Simulation summary

## TaZnGa$_{2}$ [I$\bar{4}$m2]
r²SCAN results
Fermi-level density of states: 0.26 per eV per atom

## Ba$_{3}$Pd$_{2}$Ag$_{3}$ [Cmcm]
r²SCAN results
Ba 5d partial density of states at the Fermi level per eV per Ba atom: 0.42
Pd 4d partial density of states at the Fermi level per eV per Pd atom: 0.10
Ag 4d partial density of states at the Fermi level per eV per Ag atom: 0.028

## Sc$_{5}$O$_{6}$ [C2/m], neutral Vac$_{\mathrm{O}}$ defect
r²SCAN results
total magnetic moment change ΔM upon vacancy formation: 0.00 μB

## YAg$_{3}$Al [P2$_{1}$/m]
r²SCAN results
Im ε$_{inter}$ at ħω = 3 eV: 9.9
Im ε$_{inter}$ at ħω = 5 eV: 5.9

## Ca$_{8}$Rh$_{2}$Ge [Cm]
r²SCAN results
calculated band-gap energy: 0.00 eV

## Li$_{6}$MgNi$_{7}$O$_{16}$ [P$\bar{1}$]
r²SCAN results
bulk modulus B$_{0}$: 116 GPa

## beryllium diphosphide [C2/c], phosphorus 2p core state, reference: CoP, in space group 62
r²SCAN results
binding energy relative to the valence band maximum: 128.84 eV
core-level shift (CLS): -0.66 eV
initial-state BE shift: -1.37 eV
final-state screening contribution to the chemical shift: 0.72 eV

## Te$_{2}$O$_{3}$F$_{2}$ [P$\bar{1}$], Sb$_{\mathrm{Te}}$ defect, 2i, frac. coords. 0.36 0.03 0.76, growth conditions minimizing the defect's E$_{form}$
r2SCAN+rVV10 with HSE06 band edges results
remark: further charges may be stable
defect formation energy at mid-gap: 0.46 eV

## pyrite-type magnesium peroxide, (001) in-plane biaxial strain of -1.5%
LAK results
energy difference ΔE with respect to the unstrained lattice: 4.873 meV atom⁻¹
average in-plane normal stress (+ tensile, − compressive): -5.018 GPa

## Y$_{6}$Rh$_{2}$O [P2$_{1}$/c]
r²SCAN results
on-site magnetic moment m_Rh: 0.04 μB

## Li$_{6}$Ho(BO$_{3}$)$_{3}$ [P2$_{1}$/c], F$_{\mathrm{O}}$ defect, 4e site (0.41, 0.55, 0.32)
r2SCAN with HSE06 band edges results
zero-phonon line (ZPL) for hole capture at q = -1: 4.77 eV
structural relaxation energy after a defect of charge -1 captures a hole: 2.05 eV
average phonon energy for hole capture in charge state -1: 86 meV
lower bound on the Huang–Rhys factor S for hole capture in charge state -1: 23.9
classical energy barrier for hole capture by multiphonon emission at charge -1: 0.90 eV
emission peak energy for radiative hole capture in charge state -1: 2.72 eV

## V$_{12}$PdSn$_{3}$ [Pmmm]
r²SCAN results
Fermi-level density of states: 0.99 per eV per atom